First-principles data

SrNb2O6 [Pm-3] by r2SCAN+rVV10 -> crystallographic density Dx 4.99 g/cm^3, decomposition energy (negative if stable) 89 meV atom⁻¹, atomisation energy per atom 6.71 eV/atom [experimental value: SrNb2O6 (monoclinic, P21/c): density = 5.11 g/cm³ (298 K)]
Sr₃LaP₃ [P2₁3] by r2SCAN+rVV10 -> formation enthalpy -1.46 eV/atom
K₂LiVO₄ [C2/m], mobile holes (h⁺) by HSE06+SOC (remark: The holes are so heavy that they may hop rather than move in bands, which the calculation assumes) -> S at carrier concentration 1e+18 cm⁻³ and T = 900 K 902 μV K⁻¹, S at carrier concentration 1e+19 cm⁻³ and T = 900 K 703 μV K⁻¹, S at carrier concentration 1e+20 cm⁻³ and T = 900 K 505 μV K⁻¹, S at carrier concentration 1e+21 cm⁻³ and T = 900 K 308 μV K⁻¹
La₂Zn₂AsSbO₂ [P4mm], +2.4% biaxial strain in the (001) plane by DFT (LDA) -> volume per atom 19.5 Å³ per atom
ZrGa₃ [I4/mmm] by DFT (r2SCAN) -> formation enthalpy -0.51 eV/atom
SrPdIrO₆ [P3̄1c], at 600 K by DFT (r2SCAN) -> phonon thermal conductivity 3.1 W/m·K, isotopically pure κph 3.1 W/m·K, phonon thermal conductivity κph in grains of size 100 nm 2.6 W/m·K, thermal diffusivity of the lattice 1.1 mm²/s, isochoric volumetric heat capacity 2.74 MJ/(m³ K), specific-heat-weighted anharmonic phonon linewidth in percent of frequency 2.2
Sn(BF₄)₂ (stannous fluoroborate) [C2/m], mobile holes (h⁺) by r2SCAN+SOC -> S at carrier concentration 1e+18 cm⁻³ and T = 900 K 791 μV K⁻¹, S at carrier concentration 1e+19 cm⁻³ and T = 900 K 593 μV K⁻¹, S at carrier concentration 1e+20 cm⁻³ and T = 900 K 394 μV K⁻¹, S at carrier concentration 1e+21 cm⁻³ and T = 900 K 198 μV K⁻¹
Ga₂CrS₄ [P1̄] by r2SCAN+rVV10 -> principal EFG component Vzz at the Ga site -5.53 ×10²¹ V/m², electric field gradient asymmetry η at the gallium nucleus 0.12, absolute value of the nuclear quadrupole coupling constant of gallium 22.9 MHz, highest nuclear quadrupole resonance frequency of gallium 11.5 MHz, principal EFG component Vzz at the Cr site -4.48 ×10²¹ V/m², electric field gradient asymmetry η at the chromium nucleus 0.16
SrPt₃Al₂ [P6/mmm], conduction electrons by HSE06+SOC -> S at carrier concentration 1e+18 cm⁻³ and T = 300 K 2 μV K⁻¹, S at carrier concentration 1e+19 cm⁻³ and T = 300 K 2 μV K⁻¹, S at carrier concentration 1e+20 cm⁻³ and T = 300 K 1 μV K⁻¹, S at carrier concentration 1e+21 cm⁻³ and T = 300 K -5 μV K⁻¹
MnFe₂B₄ [Immm] by DFT (r2SCAN) -> bulk elastic modulus 233 GPa
Al₃B₃N₃SbP₂ [P31m] by vdW-DF3-opt2 -> formation enthalpy -0.66 eV/atom
CuMn₂(AsO₄)₂ [P1̄] by r2SCAN+U shifted to the HSE06 gap -> direct absorption edge (α = 1 μm⁻¹) 2.80 eV, calculated absorption threshold measured from the band-gap energy 0.09 eV, direct absorption edge (α = 10 μm⁻¹) 2.90 eV, linear absorption coefficient (direct transitions, 589 nm) 0.00 per μm, ideal solar cell efficiency η (thickness L = 0.5 μm, direct absorption) 6.7 %